HSE06 run on RhCoPt2 (space group R-3m), (11-20) surface, 6.7 Å film finished: density of states within about 0.2 eV of the Fermi level = 0.333 states/eV per atom, spin polarisation near the Fermi level = -27.56 %, largest spin moment on one atom = 2.402 μB
LDA run on Pt3IrSi8 (space group Pm-3m, No. 221) (remark: without LO-TO splitting) finished: highest zone-center phonon frequency = 429 cm-1
r2SCAN run on LiMgPtAl (space group F-43m) finished: unscreened plasma energy of free electrons = 7.62 eV, lowest plasmon = 6.88 eV, plasmonic quality −ε1/ε2 at 633 nm = 3.7, sunlight absorbed by an opaque piece = 21 %, daylight through a 10 nm film = 64 %, mean interband ε2 from 800 to 2500 nm = 18
r2SCAN run on SrRa2TeO6 (space group Fm-3m, No. 225) finished: formation energy = -2.51 eV/atom
r2SCAN run on Pt3Co3Al2 (space group Pmmm) finished: net magnetic moment = 0.65 μB/atom
the Bethe-Salpeter equation for an X-ray absorption spectrum (on r²SCAN's bands) run on TiSn2O6 (space group P42/mnm) (remark: at one of O's 2 sites) finished: cross-section at the first peak of the O K edge by the Bethe-Salpeter equation = 0.76 Mb
r2SCAN run on Ca2Cu3Ga6 (space group P-62m) finished: formation energy = -0.35 eV/atom
r2SCAN run on SnIrLa4 (space group P21/m, No. 11) finished: mean Bader basin volume (La) = 28.7 Å³, mean Bader basin volume (Ir) = 34.7 Å³, mean Bader basin volume (Sn) = 46.4 Å³
r2SCAN run on Al2Se3(201) slab (space group Cc, No. 9) finished: surface energy = 0.41 J/m2
r2SCAN run on Mo15HoC8 (space group P1, No. 1) (remark: 4f moments left out) finished: net magnetic moment = 0.00 μB/atom
r²SCAN+rVV10 run on GeSCl2 (space group Pnna, No. 52) finished: hole mass (along b) = 2.0 m_e, hole mass (along a) = 7.2 m_e, hole mass (along c) = 7.8 m_e
r2SCAN run on GaAu6Ba2Si (space group Fm-3m, No. 225) finished: field gradient Vzz (Ba) = 0.00 ×10²¹ V/m², field gradient Vzz (Ga) = 0.00 ×10²¹ V/m², field gradient Vzz (Si) = 0.00 ×10²¹ V/m²
r²SCAN+rVV10 run on PdCs3Cl6 (space group P21/c, No. 14) finished: volume = 33.9 Å³/atom
r2SCAN run on Ho3Co11B4 (space group P6/mmm) finished: net moment without 4f moments = 10.40 μB per formula unit, magnetisation without 4f moments = 0.58 T
r²SCAN with HSE06 band edges run on InPS4 (space group I-4), Sn on In's site (remark: further charges may be stable) finished: transition level above valence band (+1/-1) = 1.85 eV, transition level below conduction band (+1/-1) = 1.64 eV
r²SCAN + spin-orbit coupling run on PtRhNi2 (space group P4/mmm, No. 123) finished: orbital moments (spins along c, Ni) = 0.062 μB, orbital moments (spins along a, Pt) = 0.103 μB
HSE06 run on glassy O0.6364Zr0.1818Al0.1818, B(i) center (remark: this method failed its lab check; a learned potential made the glass) finished: standard deviation over sites of the transition level above valence band (+2/+1) = 0.58 eV, standard deviation over sites of the transition level above valence band (+3/+1) = 0.32 eV
r2SCAN run on Bi2ZrHf3As2 (space group P3m1, No. 156) finished: elastic constant (C11) = 161 GPa, elastic constant (C12) = 76.5 GPa, elastic constant (C13) = 88.2 GPa, elastic constant (C33) = 179 GPa, elastic constant (C44) = 100 GPa, elastic constant (C14) = 1.0 GPa
PBEsol run on Cu3RbO2 (space group P-3m1, No. 164) finished: bulk modulus = 20 GPa
r2SCAN run on Au8Mg2Ca (space group C2/m, No. 12) finished: states at the Fermi level = 0.24 per eV per atom
r2SCAN run on La8As3Se5 (space group R-3m, No. 166), V(La) (q = 0) center (next to 2 As and 4 Se), 32-atom simulation cell finished: mean outward shift of the defect site's first shell of neighbours = 0.057 Å, largest shift of a host atom = 0.070 Å
r2SCAN run on Ir2MoTa (space group P4/mmm, No. 123) finished: volume = 15.3 Å³/atom
r²SCAN+rVV10 run on film of cubic BaSe (100) on SiO2 (001) [I-42d] finished: shortest distance across = 2.27 Å, interface dipole = -3.14 eV
r²SCAN+rVV10 run on AuBaAs (space group P-6m2, No. 187) finished: bulk modulus = 61 GPa
r2SCAN run on Sc12Ni6In (space group Im-3) finished: volume = 19.3 Å³/atom
r2SCAN run on Pd2Ni2GeSi (space group P4mm, No. 99) (remark: metallic, and in good metals electrons carry most of the heat) finished: electronic thermal conductivity by Wiedemann Franz at 300 K = 68 W/(m K), bulk over shear modulus = 2.77, longitudinal sound speed = 5.50 km/s, transverse sound speed = 2.72 km/s, mean sound speed = 3.05 km/s, Debye temperature = 386 K, minimum lattice thermal conductivity = 1.1 W/(m K)
r2SCAN run on LuAM (Al2Lu4O9) finished: bulk over shear modulus = 2.00, longitudinal sound speed = 5.72 km/s, transverse sound speed = 3.14 km/s, mean sound speed = 3.50 km/s, Debye temperature = 444 K, minimum lattice thermal conductivity = 1.2 W/(m K)
DD-RSH-CAM with spin-orbit coupling run on PbSr3S4 (space group Pm-3m, No. 221) finished: theoretical excess of the least direct gap over the band gap by DD-RSH-CAM = 0.00 eV
r2SCAN run on AuCoSb2 (space group P-3m1, No. 164) finished: bulk modulus = 97 GPa
TPSSh run on Li4HF3 (space group Pm-3m), +1.5% uniaxial strain along [111] finished: theoretical band gap = 8.26 eV
a fit to the RPA's screening (on r²SCAN's bands) run on Cu2CdSiTeSe3 (space group Cm) finished: inverse range of the screening = 1.21 Å⁻¹
r2SCAN run on MgPd5Pt6 (space group Immm) finished: permittivity at 633 nm (ε1) = -20, permittivity at 633 nm (ε2) = 21